First-principles data

Compound & Space group & Method & Remark & Result \\
\hline
rhombohedral Mo$_2$AuC & #160 & PET-OMAD-S (machine-learned potential) & - & elastic constant C$_{44}$ 81.73 GPa; ν$_H$ 0.331; speed of sound (longitudinal, polycrystalline) 5.222 km s⁻¹; aggregate shear-wave velocity V$_S$ 2.622 km s⁻¹; Θ$_D$ (elastic) 367.6 K \\
rhombohedral Zr$_3$Mg$_2$ & #166 & EAM (force field) & - & elastic constant C$_{44}$ 23.93 GPa; ν$_H$ 0.410; speed of sound (longitudinal, polycrystalline) 5.601 km s⁻¹; aggregate shear-wave velocity V$_S$ 2.185 km s⁻¹; Θ$_D$ (elastic) 263.3 K \\
hexagonal AgCN & #183 & rVV10 & doubtful: it relaxed to a cell whose proportions differ from the given one's by over 8% & elastic constant C$_{44}$ -0.08 GPa \\
tetragonal BaCu$_2$AsP & #107 & PET-OMAD-S (machine-learned potential) & - & elastic constant C$_{44}$ 20.27 GPa; ν$_H$ 0.360; speed of sound (longitudinal, polycrystalline) 3.490 km s⁻¹; aggregate shear-wave velocity V$_S$ 1.634 km s⁻¹; Θ$_D$ (elastic) 204.9 K \\